compound, symmetry, case, functional, size of cubic forces relative to harmonic forces in per cent for classical thermal motion, percent 4-phonon contribution to τ⁻¹ of heat-carrying phonons, off-diagonal contribution to lattice thermal conductivity in percent
GaAlN2, I-42d, at 600 K, r2SCAN, 18, 4, 1
BaAu2GeSe4, I222, at 300 K, r2SCAN+rVV10, 22, 15, 8